Crystal & Symmetry & Case & Method & Remark & E_vac − E_CBM [eV] \\
\hline
MnGa2O4 & C2/m & (010) surface, 4.5 Å film & HISS & not the ground state & 3.02 \\